With r2SCAN meta-GGA, we obtain for Mg2Rh9Ir in P4/mmm, #123 a plasma energy of 4.70 eV, a √⟨v_F²⟩ of 3.45 ×10⁵ m/s, a product of electrical resistivity ρ and carrier mean free path λ of 8.39 ×10⁻¹⁶ Ω m², a ħω_p,min of 3.53 eV, a maximum plasma energy ħω_p of 5.18 eV and a best-axis ρλ of 6.98 ×10⁻¹⁶ Ω m².
Calculations on Gd2RuB6 in Pbam, #55 with r2SCAN meta-GGA (remark: metallic, and in good metals electrons carry most of the heat) yield a B/G of 1.12, a P-wave velocity V_P of 7.33 km s⁻¹, a shear-wave speed c_s of 4.68 km s⁻¹, a Debye sound velocity v_D of 5.14 km s⁻¹, a Debye temp. of 690 K and a κ_ph,min of 1.9 W m⁻¹ K⁻¹.
With HSE06 hybrid DFT, we obtain for K3NaZn2Sn2 in Pm, #6 a calculated band-gap energy of 0.46 eV.
With r2SCAN meta-GGA, we obtain for Nb5GaP2 in I4/mcm, #140 an unscreened intraband plasma energy of 4.05 eV, a minimum unscreened plasma energy over polarizations of 3.98 eV, a lowest plasmon energy of 20.42 eV, a −Re(ε)/Im(ε) at a wavelength of 633 nm of 0.02, a solar-weighted absorptance of an optically thick sample of 41 % and a T_lum (film thickness 10 nm) of 22 %.